Compound  Space group  Method  Result
C2 Hf1 Si1  Cm, monoclinic  PET-MAD-S 1.6 (machine-learned potential)  volume of the conventional unit cell (Z = 10) 478.8 Å³
SnGePb3  Cm  PET-OMat-S (machine-learned potential)  volume of the conventional unit cell (Z = 4) 757.2 Å³
Ag2MgSiS4  Pmn21  DFT-PBEsol  volume of the conventional unit cell 336.2 Å³; number of formula units Z 2
Ba2 Ga3 Mg4 Zn1  P-4m2, tetragonal  DFT-r2SCAN  volume of the conventional unit cell 261.9 Å³; number of formula units Z 1; volume per atom 26.19 Å³
Li2MgCd  Fm-3m  MS2  volume of the conventional unit cell 289.9 Å³; number of formula units Z 4
In3 Sc2  Fdd2, orthorhombic  DFT-r2SCAN  volume of the conventional unit cell (40 atoms) 917.6 Å³
Pd1 Pt2 Te6  P-31m, trigonal  DFT-r2SCAN  volume of the conventional unit cell (9 atoms) 230.2 Å³
Ba2 O4 Pb1  Pbam, orthorhombic  MACE-MPA-0 (machine-learned potential)  volume of the conventional unit cell (Z = 2) 259.6 Å³
C4H10N2  P2_1/c, monoclinic  r²SCAN+rVV10  volume of the conventional unit cell 235.2 Å³; number of atoms in the cell 32
Ba1 I1 Se6 Tl1  P-6m2, hexagonal  HISS+SOC  volume of the conventional unit cell (9 atoms) 324.8 Å³
C1 O1 Ta2  P-3m1, trigonal  HSEsol+SOC  volume of the conventional unit cell (8 atoms) 87.76 Å³; volume per atom 10.97 Å³
Ga3AlIn2N6  P31m  DFT-PBEsol  volume of the conventional unit cell (12 atoms) 149.3 Å³
Li1 Mn1 O4 P1  Pna2_1, orthorhombic  DFT-r2SCAN  volume of the conventional unit cell (Z = 4) 351.7 Å³
Bi2 O6 Ru1 Sc1  R3, rhombohedral  DFT-PBEsol  volume of the conventional unit cell (hexagonal axes, Z = 3) 381.5 Å³; volume per atom 12.72 Å³
Pd2 Si1  I4/mmm, tetragonal  DFT-r2SCAN  volume of the conventional unit cell 84.28 Å³; number of formula units Z 2
InGaPAs  R3m  MS-B86bl  volume of the conventional unit cell (hexagonal axes) 595.0 Å³; number of atoms in the cell 24
Be2 La1 N4 P1  P3_121, trigonal  DFT-r2SCAN  volume of the conventional unit cell 247.2 Å³; number of formula units Z 3; volume per atom 10.30 Å³
Mg1 Pb4 S5  R-3m, rhombohedral  MACE-MPA-0 (machine-learned potential)  volume of the conventional unit cell (hexagonal axes, Z = 3) 758.4 Å³; volume per atom 25.28 Å³
Pt1 Y1  Pm-3m, cubic  DFT-HSE06  volume of the conventional unit cell 42.22 Å³; number of atoms in the cell 2
Al1 Mo4 Ti1 W2  R3m, rhombohedral  DFT-PBEsol  volume of the conventional unit cell (hexagonal axes) 733.8 Å³; number of atoms in the cell 48
InPS3  Immm  PET-OMAD-S (machine-learned potential)  volume of the conventional unit cell 456.6 Å³; number of atoms in the cell 20
BaWO3  Pm-3m  SCAN  volume of the conventional unit cell 65.84 Å³; number of atoms in the cell 5
I5 In1 Sn2  I4/mcm, tetragonal  r²SCAN+rVV10  volume of the conventional unit cell 1177 Å³; number of atoms in the cell 32; volume per atom 36.79 Å³
In4 Mg1 S8 Sn1  R3m, rhombohedral  DFT-r2SCAN  volume of the conventional unit cell (hexagonal axes) 996.7 Å³; number of atoms in the cell 42